Simulation summary

Compound; Space group; Method; Result
rhombohedral Sr2Mg3Ga; #166; r2SCAN meta-GGA; "energy above hull 60 meV/atom; cohesive energy 2.11 eV/atom; states at Fermi level 0.64 per eV per atom; unenhanced Sommerfeld coefficient 9.12 mJ/(mol K²); density 3.08 g/cm³"
Ni4Zn3; R-3; r2SCAN meta-GGA; "energy above hull 24 meV/atom; cohesive energy 3.48 eV/atom; states at Fermi level 0.61 per eV per atom; unenhanced Sommerfeld coefficient 10.01 mJ/(mol K²); density 8.98 g/cm³"
monoclinic MnPd2Te3; #12; r2SCAN meta-GGA; "energy above hull 130 meV/atom; cohesive energy 3.36 eV/atom; states at Fermi level 0.58 per eV per atom; unenhanced Sommerfeld coefficient 8.22 mJ/(mol K²); density 7.41 g/cm³; formation energy with spin-orbit coupling -0.315 eV/atom"
hexagonal HfCo6Si6; #191; r2SCAN meta-GGA; "energy above hull 111 meV/atom; cohesive energy 5.27 eV/atom; states at Fermi level 0.50 per eV per atom; unenhanced Sommerfeld coefficient 15.3 mJ/(mol K²); density 7.65 g/cm³; formation energy with spin-orbit coupling -0.449 eV/atom"
orthorhombic Ta3V2W3; #71; r2SCAN meta-GGA; "energy above hull 83 meV/atom; cohesive energy 7.20 eV/atom; states at Fermi level 0.79 per eV per atom; unenhanced Sommerfeld coefficient 14.88 mJ/(mol K²); density 15.47 g/cm³; formation energy with spin-orbit coupling -0.054 eV/atom"
monoclinic BaPd2In2; #12; r2SCAN meta-GGA; "energy above hull 25 meV/atom; cohesive energy 3.68 eV/atom; states at Fermi level 0.49 per eV per atom; unenhanced Sommerfeld coefficient 5.75 mJ/(mol K²); density 7.62 g/cm³"
monoclinic Na2Pd2US4; #12; r2SCAN meta-GGA; "energy above hull 94 meV/atom; cohesive energy 4.24 eV/atom; states at Fermi level 0.12 per eV per atom; unenhanced Sommerfeld coefficient 2.52 mJ/(mol K²); density 5.65 g/cm³; formation energy with spin-orbit coupling -1.171 eV/atom"
SrLa2Pd9; R-3m; r2SCAN meta-GGA; "energy above hull 32 meV/atom; cohesive energy 4.57 eV/atom; states at Fermi level 0.40 per eV per atom; unenhanced Sommerfeld coefficient 11.3 mJ/(mol K²); density 9.50 g/cm³"